Calculations on a vacant Sb site in monoclinic Al₂GaSb₃ in Cc (site 4a at 0.12 0.08 0.37, in the growth that favours it most) with r2SCAN+rVV10 with HSE06 band edges (remark: further charges may be stable) yield a formation energy with the Fermi level at midgap of 2.61 eV.
With DFT-r2SCAN, we obtain for monoclinic V₂MgCuO₇ in P2/c a modulus of rigidity of 36 GPa and an elastic modulus of 95 GPa.
Calculations on trigonal Al₃BN₂As₂ in P3m1 with HISS yield a lowest zone-centre optic mode frequency (negative when imaginary) of 67.79 1/cm.
With r2SCAN with spin–orbit coupling, we obtain for holes in trigonal CdSb₂O₆ in P3̄1m a thermoelectric power (TEP) at 300 K with doping of 1e+18 per cubic centimetre of 794 μV/K, a thermoelectric power (TEP) at 300 K with doping of 1e+19 per cubic centimetre of 596 μV/K, a thermoelectric power (TEP) at 300 K with doping of 1e+20 per cubic centimetre of 398 μV/K and a thermoelectric power (TEP) at 300 K with doping of 1e+21 per cubic centimetre of 202 μV/K.